Calculated properties

## Sr5Ag4Zn in #123
DFT-r2SCAN results
modulus of elasticity in shear: 15.5 GPa
elastic modulus (E): 39.8 GPa
Poisson ratio (ν): 0.29
ρ: 5.26 g cm⁻³
bulk modulus: 31.0 GPa
universal anisotropic index: 0.01

## Pd3In2 in #164
LDA (VWN) results
electronic DOS in a window of about ±0.2 eV centered on the Fermi energy: 0.487 states/eV per atom

## MnCo5Zn2 in #139
DFT-r2SCAN results
electric field gradient V_zz at Mn: -0.09 ×10²¹ V/m²
η_Q(Mn): 0.00
abs(C_Q) for Mn: 0.751 MHz
highest NQR transition frequency for Mn: 0.225 MHz
electric field gradient V_zz at Zn: -0.61 ×10²¹ V/m²
η_Q(Zn): 0.00

## AgOCN (silver isocyanate) in #11
r²SCAN+rVV10 results
C–O nearest-neighbor distance: 1.19 Å
C–N nearest-neighbor distance: 1.20 Å
Ag–N nearest-neighbor distance: 2.12 Å

## SrCaF4 in P4/mmm
DFT-r2SCAN results
Sr phonon band center: 157 cm-1
Ca phonon band center: 213 cm-1
F phonon band center: 260 cm-1

## ordered Mg1.5Zn1.5Al4 in #71
DFT-r2SCAN results
compression modulus: 67 GPa

## Sr22Nb10O47 in #1
DFT-r2SCAN results
VB1–VB2 splitting: 0.11 eV

## C2H6Zn in P21/c
rVV10 results
computed energy gap: 4.00 eV

## Tl2RuBr2F4 in P-1
DFT-r2SCAN results
highest spin moment in any atom-centred sphere: 1.12 μB

## WMn2Pd9 in #123
DFT-r2SCAN results
d_NN(Pd–Pd): 2.71 Å
W–Pd nearest-neighbor distance: 2.71 Å
Mn–Pd nearest-neighbor distance: 2.73 Å

## In13Sn3 in #38
DFT-r2SCAN results
worst-axis ρ_0λ: 13.1 ×10⁻¹⁶ Ω m²

## Cs2BrF in #129
r²SCAN+rVV10 results
m_h* (ab plane): 7.3 m_e
hole effective mass along the c axis: 14 m_e